Task: estimate the r2SCAN+rVV10 result for defect chalcopyrite Ga2MgSe4.
Answer: phonon free energy at 50 K 31 meV per atom, phonon free energy at 100 K 27 meV per atom, phonon free energy at 200 K 6 meV per atom, phonon free energy at 298 K -24 meV per atom, phonon free energy at 600 K -162 meV per atom and phonon free energy at 1000 K -403 meV per atom

Task: estimate the DFT-r2SCAN result for orthorhombic NbRhSr4O8 (space group Cmmm, no. 65).
Answer: phonon free energy at 50 K 56 meV per atom, phonon free energy at 100 K 54 meV per atom, phonon free energy at 200 K 42 meV per atom, phonon free energy at 298 K 21 meV per atom, phonon free energy at 600 K -80 meV per atom and phonon free energy at 1000 K -270 meV per atom

Q: What does DFT-r2SCAN give for CuKCs2F6 double perovskite?
A: The phonon free energy at 50 K is 38 meV per atom, the phonon free energy at 100 K is 34 meV per atom, the phonon free energy at 200 K is 15 meV per atom, the phonon free energy at 298 K is -14 meV per atom, the phonon free energy at 600 K is -143 meV per atom and the phonon free energy at 1000 K is -372 meV per atom.

Q: What does DFT-r2SCAN give for tetragonal Al4SrSb2O12 (space group I4/m, no. 87)?
A: The phonon free energy at 50 K is 82 meV per atom, the phonon free energy at 100 K is 81 meV per atom, the phonon free energy at 200 K is 75 meV per atom, the phonon free energy at 298 K is 64 meV per atom, the phonon free energy at 600 K is -5 meV per atom and the phonon free energy at 1000 K is -150 meV per atom.

Task: estimate the DFT-r2SCAN result for clinopyroxene MgCaGe2O6.
Answer: phonon free energy at 50 K 74 meV per atom, phonon free energy at 100 K 72 meV per atom, phonon free energy at 200 K 65 meV per atom, phonon free energy at 298 K 50 meV per atom, phonon free energy at 600 K -29 meV per atom and phonon free energy at 1000 K -189 meV per atom

Q: What does DFT-r2SCAN give for CaMgAu (space group Pnma)?
A: The phonon free energy at 50 K is 25 meV per atom, the phonon free energy at 100 K is 20 meV per atom, the phonon free energy at 200 K is -4 meV per atom, the phonon free energy at 298 K is -39 meV per atom, the phonon free energy at 600 K is -189 meV per atom and the phonon free energy at 1000 K is -448 meV per atom.

Task: estimate the DFT-r2SCAN result for tetragonal NiNb4Si (space group P4/mcc, no. 124).
Answer: phonon free energy at 50 K 39 meV per atom, phonon free energy at 100 K 36 meV per atom, phonon free energy at 200 K 22 meV per atom, phonon free energy at 298 K -3 meV per atom, phonon free energy at 600 K -119 meV per atom and phonon free energy at 1000 K -333 meV per atom

Q: What does DFT-r2SCAN give for rock-salt NaH?
A: The phonon free energy at 50 K is 83 meV per atom, the phonon free energy at 100 K is 81 meV per atom, the phonon free energy at 200 K is 72 meV per atom, the phonon free energy at 298 K is 56 meV per atom, the phonon free energy at 600 K is -25 meV per atom and the phonon free energy at 1000 K is -185 meV per atom.

Q: What does DFT-r2SCAN give for tetragonal SnZnAg2S4 (space group I-4, no. 82)?
A: The phonon free energy at 50 K is 32 meV per atom, the phonon free energy at 100 K is 26 meV per atom, the phonon free energy at 200 K is 3 meV per atom, the phonon free energy at 298 K is -30 meV per atom, the phonon free energy at 600 K is -173 meV per atom and the phonon free energy at 1000 K is -422 meV per atom.

Q: What does DFT-r2SCAN give for rhombohedral Cr3MnCu2Se8 (space group R-3m, no. 166)?
A: The phonon free energy at 50 K is 31 meV per atom, the phonon free energy at 100 K is 28 meV per atom, the phonon free energy at 200 K is 10 meV per atom, the phonon free energy at 298 K is -19 meV per atom, the phonon free energy at 600 K is -151 meV per atom and the phonon free energy at 1000 K is -385 meV per atom.

Task: estimate the DFT-r2SCAN result for monoclinic Ti3Bi4O12 (space group Cc, no. 9).
Answer: phonon free energy at 50 K 58 meV per atom, phonon free energy at 100 K 56 meV per atom, phonon free energy at 200 K 43 meV per atom, phonon free energy at 298 K 23 meV per atom, phonon free energy at 600 K -77 meV per atom and phonon free energy at 1000 K -266 meV per atom